Formula & Space group & Theory & Remark & Net moment [μB/formula unit] \\
\hline
Th3BiSb3 & R3c & r2SCAN+rVV10 & - & 0.00 \\
PtBe3 & Pm-3n & DFT-PBE & - & 0.00 \\
Cs2RbIrCl6 & Cmmm & r2SCAN+rVV10 & - & 0.00 \\
ThCu & Cmcm & DFT-r2SCAN & - & 0.00 \\
Cs$_4$KBr$_5$ & I-4m2 & r2SCAN+rVV10 & - & 0.00 \\
Rb$_3$NbO$_4$ & Pnma & DFT-r2SCAN & - & 0.00 \\
orthorhombic Fe$_7$C$_3$ & Pnma & DFT-r2SCAN & - & 14.95 \\
La2Rh4FeAs3 & P-4m2 & rMGGAC & another spin order may be lower & 2.97 \\